First-principles data

Within PET-OMAD, quasi-harmonic to first order, at constant pressure, on a structure that the potential relaxed and DFT didn't, hexagonal CdHgCa (space group P$\bar{6}$2m) is found to have a constant-pressure heat capacity at room temperature from a machine-learning potential of 77.1 J/(mol K).
rhombohedral Ag$_{3}$RhCa$_{2}$ (space group R$\bar{3}$m) was studied in PET-OMAD, quasi-harmonic to first order, at constant pressure (on a structure that the potential relaxed and DFT didn't), where its constant-pressure heat capacity at room temperature from a machine-learning potential equals 148.2 J/(mol K).
Within PET-OMat, quasi-harmonic to first order, at constant pressure (on a structure that the potential relaxed and DFT didn't), VOsSb (space group F-43m) is found to have a constant-pressure heat capacity at room temperature from a machine-learning potential of 71.4 J/(mol K).
Within a learned potential, quasi-harmonic to first order, at constant pressure, on a structure that the potential relaxed and DFT didn't, hexagonal Tl$_{7}$Li$_{3}$ (space group P6$_{3}$mc) is found to have a constant-pressure heat capacity at room temperature from a machine-learning potential of 253 J/(mol K).
Within a learned potential, quasi-harmonic to first order, at constant pressure, on a structure that the potential relaxed and DFT didn't, LaCo2B2 (space group P21/c) is found to have a constant-pressure heat capacity at room temperature from a machine-learning potential of 101.5 J/(mol K).
Within a learned potential, quasi-harmonic to first order, at constant pressure, on a structure that the potential relaxed and DFT didn't, tetragonal Hg$_{3}$IrTm$_{4}$ (space group P4/mmm) is found to have a constant-pressure heat capacity at room temperature from a machine-learning potential of 201.6 J/(mol K).
Li3CoF5 (space group P21) was studied in a learned potential, quasi-harmonic to first order, at constant pressure, on a structure that the potential relaxed and DFT didn't, where its constant-pressure heat capacity at room temperature from a machine-learning potential equals 191.7 J/(mol K).
tetragonal GeTa$_{4}$O$_{12}$ (space group I$\bar{4}$) was studied in PET-MAD, quasi-harmonic to first order, at constant pressure (on a structure that the potential relaxed and DFT didn't), where its constant-pressure heat capacity at room temperature from a machine-learning potential equals 318 J/(mol K).
trigonal LuSr$_{2}$RbSi$_{2}$O$_{8}$ (space group P$\bar{3}$) was studied in a learned potential, quasi-harmonic to first order, at constant pressure, on a structure that the potential relaxed and DFT didn't, where its constant-pressure heat capacity at room temperature from a machine-learning potential equals 263 J/(mol K).
Within a learned potential, quasi-harmonic to first order, at constant pressure, on a structure that the potential relaxed and DFT didn't, tetragonal Ga$_{8}$Pd$_{2}$Ru$_{6}$La (space group I4/mmm) is found to have a constant-pressure heat capacity at room temperature from a machine-learning potential of 410 J/(mol K).
Within PET-OMAD, quasi-harmonic to first order, at constant pressure (on a structure that the potential relaxed and DFT didn't), CuPt-ordered In$_{2}$SbAs is found to have a constant-pressure heat capacity at room temperature from a machine-learning potential of 96.4 J/(mol K).
hexagonal Ga$_{3}$Nb$_{5}$B (space group P6$_{3}$/mcm) was studied in a learned potential, quasi-harmonic to first order, at constant pressure, on a structure that the potential relaxed and DFT didn't, where its constant-pressure heat capacity at room temperature from a machine-learning potential equals 202.5 J/(mol K).
Within a learned potential, quasi-harmonic to first order, at constant pressure, on a structure that the potential relaxed and DFT didn't, Ca3Zn4Ga7 (space group Immm) is found to have a constant-pressure heat capacity at room temperature from a machine-learning potential of 349 J/(mol K).
orthorhombic Pd$_{3}$La$_{2}$Ge$_{4}$ (space group Cmcm) was studied in a learned potential, quasi-harmonic to first order, at constant pressure, on a structure that the potential relaxed and DFT didn't, where its constant-pressure heat capacity at room temperature from a machine-learning potential equals 219.6 J/(mol K).
Within PET-OMat, quasi-harmonic to first order, at constant pressure (on a structure that the potential relaxed and DFT didn't), hexagonal SnNb$_{4}$B$_{2}$S (space group P$\bar{6}$m2) is found to have a constant-pressure heat capacity at room temperature from a machine-learning potential of 165.6 J/(mol K).
Within a learned potential, quasi-harmonic to first order, at constant pressure, on a structure that the potential relaxed and DFT didn't, Eu3MgSi2O8 (space group C2/c) is found to have a constant-pressure heat capacity at room temperature from a machine-learning potential of 262 J/(mol K).
Within a learned potential, quasi-harmonic to first order, at constant pressure, on a structure that the potential relaxed and DFT didn't, hexagonal Mo$_{2}$P$_{3}$ (space group P$\bar{6}$m2) is found to have a constant-pressure heat capacity at room temperature from a machine-learning potential of 104.0 J/(mol K).
Within a learned potential, quasi-harmonic to first order, at constant pressure, on a structure that the potential relaxed and DFT didn't, rhombohedral Pb$_{2}$Hg$_{2}$TmNa$_{3}$ (space group R3m) is found to have a constant-pressure heat capacity at room temperature from a machine-learning potential of 204.8 J/(mol K).
orthorhombic ZrHf (space group Pnma) was studied in PET-MAD, quasi-harmonic to first order, at constant pressure (on a structure that the potential relaxed and DFT didn't), where its constant-pressure heat capacity at room temperature from a machine-learning potential equals 48.8 J/(mol K).
NaAgTe (space group P4/nmm) was studied in a learned potential, quasi-harmonic to first order, at constant pressure, on a structure that the potential relaxed and DFT didn't, where its constant-pressure heat capacity at room temperature from a machine-learning potential equals 76.8 J/(mol K).
hexagonal Ga$_{4}$Ni$_{5}$Nb (space group P6$_{3}$/mmc) was studied in a learned potential, quasi-harmonic to first order, at constant pressure, on a structure that the potential relaxed and DFT didn't, where its constant-pressure heat capacity at room temperature from a machine-learning potential equals 242 J/(mol K).
Within a learned potential, quasi-harmonic to first order, at constant pressure, on a structure that the potential relaxed and DFT didn't, La7Lu (space group Fm-3m) is found to have a constant-pressure heat capacity at room temperature from a machine-learning potential of 198.4 J/(mol K).
Pr2MgCu2Ag4 (space group C2/m) was studied in a learned potential, quasi-harmonic to first order, at constant pressure, on a structure that the potential relaxed and DFT didn't, where its constant-pressure heat capacity at room temperature from a machine-learning potential equals 224.1 J/(mol K).
K3AgMg4F12 (space group Im-3m) was studied in a learned potential, quasi-harmonic to first order, at constant pressure, on a structure that the potential relaxed and DFT didn't, where its constant-pressure heat capacity at room temperature from a machine-learning potential equals 438 J/(mol K).